Computed values

Within LDA, monoclinic Hf₂ZrTi₃N₆ (space group C2/m) is found to have a unit cell volume (Z = 2) of 246.0 Å³. Cu2HgSnS2Se2 (space group P1) was studied in PET-OMat-S (machine-learned potential), where its cell volume V equals 377.6 Å³, its number of atoms in the cell equals 16 and its volume per atom equals 23.60 Å³. monoclinic CoNiCu₈ (space group P2/m) was studied in HSE06, where its unit cell volume (10 atoms) equals 119.9 Å³. Within PET-OMAD-S (machine-learned potential), monoclinic ZnPb₃Sn₂Te₆ (space group C2/m) is found to have a unit cell volume of 736.5 Å³ and a number of atoms in the cell of 24. tetragonal La₂SbO₂ (space group I4/mmm) was studied in HSE06, where its cell volume equals 229.7 Å³, its number of formula units Z equals 2 and its volume per atom equals 22.97 Å³. TiAlSi (space group Cmcm) was studied in PET-OMAD-S (machine-learned potential), where its cell volume equals 176.3 Å³, its number of atoms in the cell equals 12 and its volume per atom equals 14.69 Å³. L12 ScGa₃ (space group Pm3̄m) was studied in PBEsol, where its unit cell volume equals 66.37 Å³, its number of formula units Z equals 1 and its volume per atom equals 16.59 Å³. tetragonal ZrNCl (space group P4/nmm) was studied in PBEsol, where its unit cell volume (6 atoms) equals 101.6 Å³.